AFQMC on cohesion (against r²SCAN) predicts that Hg1 O2 Zn1 (R-3m) has an AFQMC correction to E_coh of -0.04 eV atom⁻¹.
AFQMC on cohesion (against r²SCAN) gives chalcopyrite MgSiP2 an AFQMC correction to E_coh of 0.05 eV atom⁻¹.